Computed values

GFN1-xTB (tight binding) gives AuGa2AlAs4 (I-42m) a frequency of the lowest Γ-point optical mode (negative values denote imaginary frequencies) of 48.43 cm⁻¹.
PET-OMat-S (machine-learned potential) gives BeCd$_2$SeTe$_2$ (I-4m2) a frequency of the lowest Γ-point optical mode (negative values denote imaginary frequencies) of 42.10 cm⁻¹.
rVV10 gives SnGeO2 (P4mm) (-3% biaxial strain in the (001) plane) (remark: doubtful) a frequency of the lowest Γ-point optical mode (negative values denote imaginary frequencies) of 107.3 cm⁻¹.
PET-OMat-S (machine-learned potential) gives Sr$_2$AgSb (R-3m) a frequency of the lowest Γ-point optical mode (negative values denote imaginary frequencies) of 63.68 cm⁻¹.
DFT-PBEsol predicts that W$_2$MoGeC$_4$ (P3m1) ((11-20) plane strained biaxially by -0.5%) has a frequency of the lowest Γ-point optical mode (negative values denote imaginary frequencies) of 44.88 cm⁻¹.
DFT-r2SCAN predicts that Zn$_2$HfO$_4$ (Imma) has a frequency of the lowest Γ-point optical mode (negative values denote imaginary frequencies) of 47.44 cm⁻¹.
HSE06+D3(BJ) gives SbI3Br2Cl6 (P-1) (at 3 GPa) a frequency of the lowest Γ-point optical mode (negative values denote imaginary frequencies) of 55.33 cm⁻¹.
DFT-r2SCAN gives ordered Hf$_{1.5}$Ti$_{0.5}$Sn (Fmm2) a frequency of the lowest Γ-point optical mode (negative values denote imaginary frequencies) of 34.16 cm⁻¹.
DFT-HSE06 gives Zr$_2$N$_2$Se (P6$_3$/mmc) ((0001) plane strained biaxially by +1%) a frequency of the lowest Γ-point optical mode (negative values denote imaginary frequencies) of 72.05 cm⁻¹.
EAM (force field) predicts that CoPt$_2$Ni (R-3m) has a frequency of the lowest Γ-point optical mode (negative values denote imaginary frequencies) of 53.57 cm⁻¹.
DFT-PBEsol gives SrMg$_2$Pt (Cmcm) a frequency of the lowest Γ-point optical mode (negative values denote imaginary frequencies) of 54.30 cm⁻¹.
DFT-PBEsol gives fergusonite lutetium orthoniobate (C2/c) ((001) plane strained biaxially by -1%) a frequency of the lowest Γ-point optical mode (negative values denote imaginary frequencies) of 113.5 cm⁻¹.
SevenNet-0 (machine-learned potential) gives Ta$_5$Mo (P-3m1) a frequency of the lowest Γ-point optical mode (negative values denote imaginary frequencies) of 69.11 cm⁻¹.
B3LYP gives KCoO$_2$ (P4/nmm) (+2% (001) biaxial strain, out-of-plane dimension fixed) (remark: not the ground state) a frequency of the lowest Γ-point optical mode (negative values denote imaginary frequencies) of 100.6 cm⁻¹.
BEEF-vdW predicts that YPd3Al2 (P6/mmm) has a frequency of the lowest Γ-point optical mode (negative values denote imaginary frequencies) of -35.51 cm⁻¹.
DFT-PBEsol predicts that chalcopyrite cadmium silicon diarsenide has a frequency of the lowest Γ-point optical mode (negative values denote imaginary frequencies) of 44.87 cm⁻¹.
PET-OMAD-S (machine-learned potential) gives CdRhPdZn (F-43m) a frequency of the lowest Γ-point optical mode (negative values denote imaginary frequencies) of 151.3 cm⁻¹.
rVV10 gives Sn$_2$Pt$_2$S$_6$TeSe (Cm) a frequency of the lowest Γ-point optical mode (negative values denote imaginary frequencies) of 64.82 cm⁻¹.
DFT-PBEsol gives yttrium orthoniobate (P2/c) (+2.4% strain along [100], no Poisson relaxation) a frequency of the lowest Γ-point optical mode (negative values denote imaginary frequencies) of 137.4 cm⁻¹.
PET-OMAD-S (machine-learned potential) gives MoRuHg (I4mm) a frequency of the lowest Γ-point optical mode (negative values denote imaginary frequencies) of 91.12 cm⁻¹.
PET-OMat-S (machine-learned potential) predicts that ordered Ga$_{0.75}$Al$_{0.25}$N (R3m) (+1.6% strain along [11-20], no Poisson relaxation) has a frequency of the lowest Γ-point optical mode (negative values denote imaginary frequencies) of 105.1 cm⁻¹.
DFT-HSE06 gives CdZn3Se2Te2 (R3m) (+2.25% uniaxial strain along [11-20]) a frequency of the lowest Γ-point optical mode (negative values denote imaginary frequencies) of 30.36 cm⁻¹.
PET-OMat-S (machine-learned potential) predicts that CuAu-type silver indium disulfide has a frequency of the lowest Γ-point optical mode (negative values denote imaginary frequencies) of 40.72 cm⁻¹.
DFT (LDA) predicts that LiRh$_2$Al (Fm-3m) has a frequency of the lowest Γ-point optical mode (negative values denote imaginary frequencies) of 174.2 cm⁻¹.